r²SCAN shifted to the HSE06 gap gives O9P3Sm (C2221) (remark: 4f levels left out) an onset of direct absorption at 1 per μm of 7.98 eV, a computed onset above band gap of 0.45 eV, an onset of direct absorption at 10 per μm of 8.49 eV, a direct absorption at 589 nm of 0.00 per μm and an efficiency of an ideal solar cell 0.5 μm thick by direct absorption of 0.0 %.
r2SCAN predicts that monoclinic La$_{2}$Sc$_{3}$In$_{4}$ (P2$_{1}$/c) has a magnetic moment of 0.00 μB/atom.